Computed values

When orthorhombic CeBC<sub>3</sub> (Amm2) is calculated with GGA-PBE, the volume of the conventional unit cell (20 atoms) is 213.2 Å³.

When monoclinic SiWO<sub>5</sub> (Pm) is calculated with CHGNet 0.3.0 (machine-learned potential), the volume of the conventional unit cell (7 atoms) is 95.75 Å³.